Computed values

At the r2SCAN with spin–orbit coupling level, electrons as charge carriers in Ga2Te2Se [Cc, monoclinic] shows a highest power factor over relaxation time (300 K) of 23 ×10¹⁰ W/(m K² s), a highest power factor over relaxation time (600 K) of 56 ×10¹⁰ W/(m K² s) and a highest power factor over relaxation time (900 K) of 83 ×10¹⁰ W/(m K² s). According to r2SCAN+rVV10 with HSE06 band edges, MgF2(101) [P42/mnm] on Ca3V2O8(100) [C2/m] has a valence offset (film less substrate) of -3.11 eV and a conduction offset (film less substrate) of 1.52 eV. At the r2SCAN level, K3WO3F3 [R3] shows a volume of 17 Å³/atom. According to r2SCAN+rVV10, BaTeF [C2/m, monoclinic] has a shear modulus of 20.4 GPa, a Young's modulus of 52.3 GPa, a Poisson ratio of 0.28, a density of 5.70 g/cm³, a hydrostatic bulk modulus of 38.1 GPa and a universal anisotropy index of 0.99.